Task: estimate the r2SCAN shifted to the HSE06 gap result for AgPu(SO4)2 [C2/m].
Answer: refractive index at 589 nm for light polarized at 5° to a 1.66, refractive index along the b axis at 589 nm 1.68 and index of refraction at 589 nm almost perpendicular to the ab-plane 1.70

Q: What does DFT-r2SCAN give for a dilute Ga solute in cubic Ni3Si [#221] (remark: it replaces Si)?
A: The ΔH_soln (at solute saturation) is 0.01 eV and the volume difference relative to the pure host is 2.5 Å³ per solute atom.

Q: What does r2SCAN+rVV10 give for Ni2TiTe3 [P21/m]?
A: The vertical distance between the top and bottom atoms of a layer is 3.73 Å, the strain ε of the layer when freed from the bulk is -0.4 %, the basal spacing of the crystal is 6.70 Å and the shortest interlayer contact is 3.85 Å.

Task: estimate the PBEsol+D3(BJ) result for rhombohedral ordered Ba0.5Ca0.5Te [#160].
Answer: volume 34.5 Å³ per atom

Q: What does DFT-r2SCAN give for monoclinic La3Si2O [#15]?
A: The Re(ε) at 633 nm is 8.5 and the imaginary part of the relative permittivity at 633 nm is 13.

Q: What does DFT-r2SCAN give for cubic Rb2InPuO6 [#225]?
A: The formation energy relative to the convex hull is 31 meV per atom, the energy of cohesion is 4.57 eV/atom, the density is 6.99 g/cm3 and the formation energy with SOC is -2.215 eV/atom.

Q: What does DFT-r2SCAN give for tetragonal ScMnCoB2 [#119]?
A: The B–B nearest-neighbor distance is 1.83 Å, the NN Co–B separation is 2.17 Å, the NN Mn–B separation is 2.17 Å and the NN Sc–B separation is 2.58 Å.

Task: estimate the DFT-r2SCAN result for tetragonal AgZn2GaTe4 [#121].
Answer: effective mass of electrons 0.10 m₀